DFT results

We ran r2SCAN+rVV10 on K2PtCl6-type Rb2TeCl6 and found that its frequency of the highest phonon mode is 306 cm⁻¹, its maximum ωLO(Γ) is 302 cm⁻¹, its phonon band centre is 120 cm⁻¹, its Debye temperature ΘD based on the mean phonon frequency ⟨ω⟩ is 231 K, its width of the largest phonon bandgap is 83 cm⁻¹ and its zero-point vibrational energy (ZPVE) is 22.4 meV/atom.